Computed values

When Sr4TiRuO8 (space group Cmmm) is calculated with DFT (r2SCAN), the vibrational contribution to the entropy at 50 K is 22 J/(mol K), the vibrational contribution to the entropy at 100 K is 88 J/(mol K), the vibrational contribution to the entropy at 200 K is 223 J/(mol K), the vibrational contribution to the entropy at 298 K is 329 J/(mol K), the vibrational contribution to the entropy at 600 K is 547 J/(mol K) and the vibrational contribution to the entropy at 1000 K is 720 J/(mol K).